{"formula": "Sc3ZrCo8", "sg": "R3m", "xc": "r2SCAN", "mean Bader basin volume (Sc) [Å³]": 10.6, "mean Bader basin volume (Zr) [Å³]": 14.1, "mean Bader basin volume (Co) [Å³]": 14.8}
{"formula": "monoclinic GaTe", "sg": "C2/m", "case": "Se on Te's site, site 4i at 0.34 0 0.32, in the growth that favours it most", "xc": "r2SCAN+rVV10 with HSE06 band edges", "formation energy with Fermi level at valence band top (charge 0) [eV]": 0.09}
{"formula": "Ba4N2HI", "sg": "R-3m", "xc": "r2SCAN+rVV10 shifted to the HSE06 gap", "calculated onset above band gap [eV]": 0.33, "onset of direct absorption at 10 per μm [eV]": 2.85, "direct absorption at 589 nm [per μm]": 0.28, "efficiency of an ideal solar cell 0.5 μm thick by direct absorption [%]": 15.3}
{"formula": "ThSr2S4", "sg": "Pbam", "xc": "r2SCAN+rVV10", "electron effective mass [electron masses]": 0.86}
{"formula": "potassium fluoroselenite", "sg": "P2_1/m", "case": "+0.8% uniaxial strain along [100]", "xc": "PBEsol", "volume [Å³ per atom]": 18}
{"formula": "V2Hf6Ge", "sg": "C2/m", "xc": "r2SCAN", "calculated band gap [eV]": 0.0}
{"formula": "CuRuF7", "sg": "Imma", "xc": "r2SCAN+U", "mean Bader charge (Cu) [e]": 1.51, "mean Bader charge (Ru) [e]": 2.54, "mean Bader charge (F) [e]": -0.58}
{"formula": "NpUBa2S6", "sg": "P2_1/c", "xc": "r2SCAN+rVV10", "electron effective mass [electron masses]": 1.10}